DFT results

Mn₃Cs₂Se₄ (Ibam); r2SCAN+rVV10; electric field gradient Vzz at Cs: -3.86 ×10²¹ V/m²; electric field gradient asymmetry η at the cesium nucleus: 0.60; magnitude of the Cs quadrupole coupling constant: 0.320 MHz; highest NQR transition frequency for Cs: 0.066 MHz; electric field gradient Vzz at Se: -6.15 ×10²¹ V/m²; electric field gradient asymmetry η at the selenium nucleus: 0.29
Sn₃Pd₂RuMg₃ (P-62m); r2SCAN meta-GGA; electric field gradient Vzz at Sn: -11.6 ×10²¹ V/m²; electric field gradient asymmetry η at the tin nucleus: 0.71
Ba2Pt4Ga3Ge (P-4m2); r2SCAN meta-GGA; electric field gradient Vzz at Ba: 1.33 ×10²¹ V/m²; magnitude of the Ba quadrupole coupling constant: 7.58 MHz; highest NQR transition frequency for Ba: 3.81 MHz; electric field gradient Vzz at Ge: -5.25 ×10²¹ V/m²; electric field gradient asymmetry η at the germanium nucleus: 0.00
Sc6Ga2CO (P4/mmm); r2SCAN meta-GGA; electric field gradient Vzz at Ga: -0.25 ×10²¹ V/m²; electric field gradient asymmetry η at the gallium nucleus: 0.00; magnitude of the Ga quadrupole coupling constant: 1.02 MHz; highest NQR transition frequency for Ga: 0.509 MHz; electric field gradient Vzz at C: -0.18 ×10²¹ V/m²; electric field gradient asymmetry η at the carbon nucleus: 0.00